DFT results

a learned potential gives NiGa in P6/mmm (pair: Ga Ni) a lowest two-atom swap energy from a machine-learned potential of 1.91 eV and a ML-potential energy of the most stable other small-cell ordering relative to this one of 225 meV per atom.